## AsTeI [#12]
r2SCAN+rVV10 results
cell volume (12 atoms): 383.2 Å³
volume per atom: 31.93 Å³

## TaNb2N3 [#123]
r2SCAN results
cell volume (6 atoms): 76.29 Å³
volume per atom: 12.71 Å³

## GdCo3B2 [#191]
LDA+U results
cell volume (6 atoms): 62.34 Å³

## Pd5CdAs [#123]
r2SCAN results
cell volume: 113.0 Å³
number of atoms in the cell: 7

## NbRu2Au [#123]
r2SCAN results
cell volume (Z = 1): 60.64 Å³
volume per atom: 15.16 Å³

## HfSc2Ru2Ga [I4/mmm]
r2SCAN+SOC results
cell volume: 412.1 Å³
number of atoms in the cell: 24

## Sc6TiAlN8 [#225]
MACE-MPA-0 (machine-learned potential) results
cell volume (64 atoms): 694.8 Å³
volume per atom: 10.86 Å³

## PdAu2Sn2 [#15]
PET-OMat-S (machine-learned potential) results
cell volume: 410.4 Å³
number of atoms in the cell: 20
volume per atom: 20.52 Å³

## RbCd4P2Bi [R-3m]
PET-MAD-S 1.6 (machine-learned potential) results
cell volume (hexagonal axes, 24 atoms): 673.7 Å³
volume per atom: 28.07 Å³

## Sb2S2Se [R-3m]
optPBE-vdW results
cell volume (hexagonal axes): 398.6 Å³
number of atoms in the cell: 15

## CuGa5Se8 [#111]
LDA results
cell volume: 318.0 Å³
number of formula units Z: 1

## Ti2SiGe [#187]
rSCAN results
cell volume: 69.64 Å³
number of formula units Z: 1

## Ba2TiNbO6 [P4/mmm]
PBEsol results
cell volume (10 atoms): 130.6 Å³

## InP [#187]
PET-OMAD-S (machine-learned potential) results
cell volume: 42.17 Å³
number of formula units Z: 1

## HCoO2 [P21]
r2SCAN+rVV10 results
cell volume (Z = 2): 62.44 Å³

## R-phase NiTi [#147]
HSE06 results
cell volume (18 atoms): 240.5 Å³
volume per atom: 13.36 Å³

## Sr16BiCo7Nb8O48 [P-1]
r2SCAN+U results
cell volume (80 atoms): 1013 Å³

## Ba2Mg6Ge3 [P-62m]
r2SCAN results
cell volume: 289.6 Å³
number of atoms in the cell: 11

## CdHgZn2Te3Se [Pm]
PBEsol results
cell volume: 236.8 Å³
number of formula units Z: 1
volume per atom: 29.60 Å³

## Sr16CdZn7P16 [#1]
HSEsol results
cell volume (40 atoms): 990.8 Å³
volume per atom: 24.77 Å³

## Cs2InH5 [P4/mmm]
PBEsol results
cell volume: 168.2 Å³
number of atoms in the cell: 8

## LaTiF7 [#59]
r2SCAN+rVV10 results
cell volume (Z = 2): 226.4 Å³
volume per atom: 12.58 Å³

## Ba3Mn2O8 [#166]
r2SCAN results
cell volume (hexagonal axes, Z = 3): 606.5 Å³

## Na2Sr2PbO5 [#2]
r2SCAN results
cell volume: 295.6 Å³
number of formula units Z: 2
volume per atom: 14.78 Å³